Computed values

crystal	functional	remark	result
SiON$_{0.67}$ glass	r2SCAN+rVV10	a learned potential made the glass	mean Z*_N -2.15 e; mean Z*_O -1.81 e; mean Z*_Si 3.23 e
Al$_{2}$O$_{3}$-HfO$_{2}$ glass (molar ratio 36.1:63.9)	r2SCAN+rVV10	a learned potential made the glass	mean Z*_Al 2.93 e; mean Z*_Hf 4.72 e; mean Z*_O -2.17 e
In$_{2}$O$_{3}$-SnO$_{2}$-Ga$_{2}$O$_{3}$ glass (29.3 mol% In$_{2}$O$_{3}$ and 13.6 mol% Ga$_{2}$O$_{3}$, balance SnO$_{2}$)	r2SCAN+rVV10	a learned potential made the glass	mean Z*_Ga 3.02 e; mean Z*_In 3.33 e; mean Z*_O -2.09 e; mean Z*_Sn 4.04 e
Hf$_{0.48}$Zr$_{0.31}$Al$_{0.21}$O$_{1.7}$N$_{0.13}$ glass	r2SCAN+rVV10	a learned potential made the glass	mean Z*_Al 3.02 e; mean Z*_Hf 4.88 e; mean Z*_N -3.00 e; mean Z*_O -2.44 e; mean Z*_Zr 5.06 e
Al$_{2}$O$_{3}$-Nb$_{2}$O$_{5}$-MgO-HfO$_{2}$ glass (molar ratio 28.8:22.7:27.3:21.2)	r2SCAN+rVV10	a learned potential made the glass	mean Z*_Al 3.01 e; mean Z*_Hf 4.75 e; mean Z*_Mg 2.22 e; mean Z*_Nb 5.31 e; mean Z*_O -2.14 e
SiO$_{2}$-Na$_{2}$O-Al$_{2}$O$_{3}$ glass (molar ratio 70.1:19.5:10.4)	r2SCAN+rVV10	a learned potential made the glass	mean Z*_Al 2.59 e; mean Z*_Na 1.09 e; mean Z*_O -1.62 e; mean Z*_Si 3.03 e
Si$_{0.87}$Ca$_{0.13}$O$_{0.48}$N$_{0.93}$ glass	r2SCAN+rVV10	a learned potential made the glass	mean Z*_Ca 2.41 e; mean Z*_N -2.30 e; mean Z*_O -1.96 e; mean Z*_Si 3.16 e
SnO$_{2}$/In$_{2}$O$_{3}$-doped ZnO glass (8.6 mol% SnO$_{2}$ and 7 mol% In$_{2}$O$_{3}$)	r2SCAN+rVV10	a learned potential made the glass	mean Z*_In 3.17 e; mean Z*_O -2.08 e; mean Z*_Sn 3.91 e; mean Z*_Zn 2.11 e
In$_{2}$O$_{3}$-doped ZnO glass (20.5 mol% In$_{2}$O$_{3}$)	r2SCAN+rVV10	a learned potential made the glass	mean Z*_In 3.18 e; mean Z*_O -2.11 e; mean Z*_Zn 2.10 e
In$_{2}$O$_{3}$-SnO$_{2}$-GeO$_{2}$-ZrO$_{2}$ glass (molar ratio 26.6:34.2:22.8:16.5)	r2SCAN+rVV10	a learned potential made the glass	mean Z*_Ge 3.53 e; mean Z*_In 3.38 e; mean Z*_O -2.12 e; mean Z*_Sn 4.07 e; mean Z*_Zr 4.91 e
Si$_{0.65}$Al$_{0.3}$B$_{0.05}$O$_{0.63}$N$_{0.8}$ glass	r2SCAN+rVV10	a learned potential made the glass	mean Z*_Al 2.80 e; mean Z*_B 1.93 e; mean Z*_N -2.29 e; mean Z*_O -1.94 e; mean Z*_Si 3.24 e
In$_{2}$O$_{3}$-SnO$_{2}$-ZrO$_{2}$ glass (molar ratio 30.7:39.2:30.1)	r2SCAN+rVV10	a learned potential made the glass	mean Z*_In 3.37 e; mean Z*_O -2.25 e; mean Z*_Sn 4.14 e; mean Z*_Zr 5.01 e